In₂AlGa₃Se₆ (space group #1) (P1 ordered phase) was studied in rev-vdW-DF2 (remark: doubtful), where its hole effective mass (harmonic mean over directions) equals 3.495 mₑ.
Within r2SCAN meta-GGA, HfTi₄N₄ (space group #87) is found to have a total magnetic moment per atom of 0.00 μB per atom.
cubic perovskite CsCaBr3 (space group Pm-3m) was studied in r2SCAN+rVV10, where its calculated smallest direct gap equals 5.43 eV.
Sc₂GaSn (space group #11) was studied in r2SCAN meta-GGA, where its C_abs/V of a small sphere in water (400–700 nm) equals 16 μm²/μm³ and its C_abs/V of a small sphere in water (700–1350 nm) equals 7.7 μm²/μm³.